Computed values

When TaVN2 (space group Pmm2, orthorhombic) (same cell size and shape as TaNbN2) is calculated with PBE+rVV10L, the calculated band gap is 0.00 eV. When Co3NiAl4 (space group Im-3m, cubic) is calculated with GGA-PBEsol, the energy of formation is -0.63 eV/atom. When Ti2Ga (space group P6_3/mmc, hexagonal) (biaxial ε∥ = -4.5%, (0001) plane) is calculated with LDA, the density of states within about 0.2 eV of the Fermi level is 0.890 states/eV per atom, the energy relative to the unstrained cell is 69.31 meV/atom and the mean in-plane stress, positive in tension is -17.88 GPa. When KF·2H2O (space group Pmc21) is calculated with r2SCAN+rVV10, the volume is 11.2 Å³/atom. We ran r2SCAN+rVV10 on monoclinic K2ReBr6 and found that its shear modulus is 7 GPa and its Young's modulus is 17 GPa. When Zr2Rh (space group P6_222, hexagonal) is calculated with r²SCAN, the volume is 19.8 Å³/atom. When CaTiO3 (space group R3c, rhombohedral) is calculated with r²SCAN, the calculated least direct gap is 3.32 eV. When CaTiO3 (orthorhombic perovskite, Pnma) is measured, the smallest direct gap is 3.5 eV (Gamma-Gamma, approximate). When A-type Tb2O3 is calculated with r²SCAN, the energy of formation is -3.84 eV/atom. As measured, Tb2O3 (C-type (bcc), Ia-3) has a formation enthalpy of -1827 kJ/mol (298.15 K).